DFT results

1. HfNbSeSTe<sub>2</sub> (P1): r2SCAN+rVV10 (remark: doubtful: the average over energy may be far from the value at the Fermi level itself, and can even change the other way) density of electronic states g(E) within roughly 0.4 eV on either side of the Fermi level 0.467 states/eV per atom
2. AlSiSe3 (P-31m): r2SCAN+rVV10 d<sub>NN</sub>(Si–Si) 2.23 Å, minimum Si–Se interatomic distance 2.28 Å, minimum Al–Se interatomic distance 2.61 Å
3. TiSi<sub>5</sub>C<sub>6</sub> (P3m1): PET-OMAD-S (machine-learned potential) polycrystalline shear modulus in the Voigt-Reuss-Hill approximation 119.5 GPa, polycrystalline Young's modulus (Hill) 298.9 GPa, C11 413.9 GPa, C12 106.0 GPa, C13 78.69 GPa, C33 443.5 GPa
4. Zn<sub>2</sub>CoF<sub>6</sub> (Pbcn): r2SCAN+U (remark: the magnetic order is undecided) net spin moment 0.33 Bohr magnetons per atom
5. La<sub>3</sub>BiSn<sub>4</sub>O<sub>14</sub> (R-3m): r²SCAN magnitude of the Bi quadrupole coupling constant 266 MHz, highest-frequency Bi NQR line 44.3 MHz
6. TaAlB<sub>4</sub> (Immm): r²SCAN elastic constant C<sub>44</sub> 126 GPa, elastic constant C<sub>55</sub> 174 GPa, elastic constant C<sub>66</sub> 207 GPa
7. Mg<sub>14</sub>TiVO<sub>16</sub> (P4/mmm): r2SCAN+U shifted to the HSE06 gap ordinary refractive index at 589 nm 1.80, c-axis refractive index at 589 nm 1.83
8. B0.969In0.031P (F-43m), random alloy: HSE calculated band gap including spin-orbit coupling 1.88 eV, calculated bandgap bowing coefficient b 2.90 eV
9. SrPd<sub>9</sub>Al<sub>2</sub> (I4<sub>1</sub>/amd): r²SCAN ε″ (interband, 0.5 eV) 60, ε″ (interband, 0.75 eV) 29, ε″ (interband, 1 eV) 21, ε″ (interband, 1.25 eV) 20, ε″ (interband, 1.5 eV) 19, ε″ (interband, 2 eV) 19
10. Sc<sub>2</sub>SbTe (P-6m2), on the lattice of Sc2SbSe: GGA-PBEsol ab-plane electron-phonon resistivity at 300 K 20.74 micro-ohm cm, phonon resistivity ρ<sub>ph</sub> parallel to c at T = 300 K 17.13 micro-ohm cm, dimensionless electron–phonon coupling λ<sub>el</sub>-ph 0.192, electronic mean free path at T = 300 K 9.888 nm
11. Gd3PuB24 (P4/mmm): r²SCAN modulus of the Gd atomic spin moment with SO coupling 6.95 μ_B, modulus of the Pu atomic spin moment with SO coupling 4.89 μ_B, total spin moment (SOC included) 0.14 μB per formula unit
12. Ti2In5 (P4/mbm), (100) surface, ending in In over Ti: r²SCAN WF 4.23 eV
13. melt-quenched amorphous ZrAlO (atomic ratio Zr:Al:O = 18.2:18.2:63.6), Sn atom occupying an Al site: HSE (remark: this method missed its lab check; a learned potential made the glass; only 2 of 6 sites gave a value) site-to-site standard deviation of the vertical transition level (+1 → 0) relative to the valence band maximum 0.15 eV
14. Ta<sub>2</sub>Se<sub>3</sub> (C2/m): r²SCAN net spin moment 0.03 Bohr magnetons per atom
15. SrZn<sub>2</sub>As<sub>2</sub> (I4/mmm): r²SCAN number of electrons in occupied 3d states per Zn atom 10, occupied Zn 3d band centre relative to the VBM -7.72 eV, number of electrons in occupied 4s states per As atom 1.8, occupied As 4s band centre relative to the VBM -11.02 eV, number of electrons in occupied 4p states per As atom 4.7, occupied As 4p band centre relative to the VBM -2.96 eV
16. YCrFeCoC (Pmmm): r²SCAN (remark: doubtful: it includes the strain energy of another functional's geometry) ΔE<sub>f</sub> 0.15 eV atom⁻¹
17. Ti6InBi (Amm2): r²SCAN plasma frequency 1.74 eV, root mean square (RMS) electron velocity on the Fermi surface 1.76 ×10⁵ m/s, product of electrical resistivity ρ and carrier mean free path λ 31.3 ×10⁻¹⁶ Ω m², plasma frequency along the direction where it is lowest 1.36 eV, ħω_p (max) 2.20 eV, ρλ along the most favorable axis 20.6 ×10⁻¹⁶ Ω m²
18. Sr<sub>2</sub>PtScO<sub>6</sub> (C2/m): r²SCAN on-site magnetic moment m_Pt 0.33 μ_B
19. MnPt2 (Cmcm): r²SCAN elastic constant C<sub>44</sub> 110 GPa, elastic constant C<sub>55</sub> 106 GPa, elastic constant C<sub>66</sub> 100 GPa
20. VSbO<sub>2</sub>Br (P2<sub>1</sub>/m): HSE calculated minimum vertical gap between the valence and conduction bands 3.01 eV, calculated band gap including spin-orbit coupling 2.97 eV
21. La6Si2SbTe3 (C2/m): r2SCAN+rVV10 number of electrons in occupied 5s states per Sb atom 1.5, E<sub>F</sub>-referenced center of mass of the occupied Sb 5s partial DOS -9.03 eV, number of electrons in occupied 5p states per Sb atom 3.7, E<sub>F</sub>-referenced center of mass of the occupied Sb 5p partial DOS -2.14 eV, number of electrons in occupied 5s states per Te atom 1.6, E<sub>F</sub>-referenced center of mass of the occupied Te 5s partial DOS -11.66 eV
22. V<sub>2</sub>Fe<sub>3</sub>Al<sub>3</sub> (Immm): r²SCAN ΔE<sub>f</sub> -0.22 eV atom⁻¹
23. C14H8CdN4O4 (P21/c): r2SCAN+rVV10 ΔE<sub>f</sub> -0.25 eV atom⁻¹
24. Be<sub>2</sub>Ge<sub>2</sub>P<sub>3</sub>Sb (C2): HSE average volume per atom 19.1 Å³/atom
25. HfSnO3 (R-3): r²SCAN theoretical density 6.37 g/cm^3, decomposition energy ΔE<sub>d</sub> (compound minus competing phases) 119 meV per atom, atomisation energy per atom 6.35 eV atom⁻¹
26. CsLiAm<sub>2</sub>O<sub>4</sub> (Cmcm): r²SCAN average volume per atom 16.4 Å³/atom
27. BaBAsO5 (P3121): r²SCAN avg. Bader charge (Ba) 1.70 e, avg. Bader charge (B) 2.44 e, avg. Bader charge (As) 2.82 e, avg. Bader charge (O) -1.39 e
28. BaMg2BiSb (P3m1), carriers: electrons: a thermal average over PBEsol's bands (fitted to HSE06's, with spin-orbit coupling) n-type conductivity effective mass from HSE06 bands 0.354 m0
29. Rb<sub>2</sub>Pt<sub>3</sub>CmS<sub>6</sub> (Fmmm): r2SCAN+rVV10 mean atoms-in-molecules (AIM) basin volume for Rb 27.0 Å3, mean atoms-in-molecules (AIM) basin volume for Pt 21.7 Å3, ⟨V<sub>Bader</sub>⟩(Cm) 18.5 Å3, mean atoms-in-molecules (AIM) basin volume for S 26.4 Å3
30. KNa<sub>2</sub>PbF<sub>8</sub> (P2/m): r²SCAN number of electrons in occupied 2p states per F atom 5.6, occupied F 2p band centre relative to the VBM -1.05 eV
31. MgFeGeO<sub>4</sub> (Imma): r2SCAN+U vibrational free energy F<sub>vib</sub> at T = 50 K 72 meV per atom, vibrational free energy F<sub>vib</sub> at T = 100 K 71 meV per atom, vibrational free energy F<sub>vib</sub> at T = 200 K 65 meV per atom, vibrational free energy F<sub>vib</sub> at T = 298 K 52 meV per atom, vibrational free energy F<sub>vib</sub> at T = 600 K -23 meV per atom, vibrational free energy F<sub>vib</sub> at T = 1000 K -178 meV per atom
32. Rb<sub>2</sub>CeUN<sub>4</sub> (P2/m): r²SCAN minimum U–N interatomic distance 2.11 Å, minimum Ce–N interatomic distance 2.36 Å, minimum Rb–N interatomic distance 3.01 Å